- Y$_{4}$GeSb$_{2}$As in P2/m: r2SCAN+rVV10 interband ε2 (3 eV) 7.5, interband ε2 (5 eV) 10
- TbYV$_{2}$O$_{8}$ in I-4m2: r²SCAN (remark: 4f levels left out) calculated band gap 3.3 eV
- C$_{10}$H$_{6}$Br$_{4}$Cl$_{2}$HgN$_{2}$ in P-4b2: r2SCAN+rVV10 bulk over shear modulus 2.46, longitudinal sound speed 2.77 km/s, transverse sound speed 1.42 km/s, mean sound speed 1.59 km/s, Debye temperature 192 K, minimum lattice thermal conductivity 0.51 W/(m K)
- La$_{2}$RhSi$_{3}$ in Fmmm: r²SCAN resistivity times mean free path along worst axis 68.0 ×10⁻¹⁶ Ω m²
- Sr$_{3}$Sn$_{2}$O$_{7}$ in Cmcm, vacancy on the oxygen sublattice (VO), direct coordinates 0 0.68 0.25, Wyckoff symbol 4c: HSE06 (remark: further charges may be stable; The perfect crystal gains by a distortion that a defect or a carrier set off in another calculation, so it is probably unstable at 0 K, and these numbers are for the undistorted form) transition level above valence band (+2/0) 2.95 eV, transition level below conduction band (+2/0) 1.14 eV
- MoO$_{2}$I$_{2}$ in C2/c: r2SCAN+rVV10 lowest optical phonon at the zone centre (negative if imaginary) 40.16 cm⁻¹
- YNbN$_{2}$ in P6$_{3}$/mmc, (10-11) surface plane: r²SCAN surface energy 2.3 J/m2
- YSeF in P21/m, S on F's site, site 2e at 1.02 0.25 0.55, in the growth that favours it most: r2SCAN with HSE06 band edges formation energy with Fermi level at valence band top (charge +1) 1.45 eV, formation energy with Fermi level at valence band top (charge 0) 1.53 eV, formation energy with Fermi level at valence band top (charge -1) 2.40 eV
- Hf$_{3}$ZrN in Immm: r²SCAN interband ε2 (3 eV) 12, interband ε2 (5 eV) 6.4
- NaGaSi$_{2}$O$_{6}$ clinopyroxene, at T = 600 K: r²SCAN lattice thermal conductivity within one 100 nm grain (a) 2.5 W/(m K), lattice thermal conductivity within one 100 nm grain (b) 2.6 W/(m K), lattice thermal conductivity within one 100 nm grain (c) 4.5 W/(m K)
- Sc5Ir3 in C2/m, 193Ir Mössbauer spectrum: r²SCAN mean isomer shift against Ir metal 2.41 mm/s
- BaSn$_{3}$Sb$_{4}$ in Pnma: r2SCAN+rVV10 states at the Fermi level per eV per atom of its element (Ba 5d) 0.026, states at the Fermi level per eV per atom of its element (Sn 5s) 0.009, states at the Fermi level per eV per atom of its element (Sn 5p) 0.015, states at the Fermi level per eV per atom of its element (Sb 5s) 0.005, states at the Fermi level per eV per atom of its element (Sb 5p) 0.027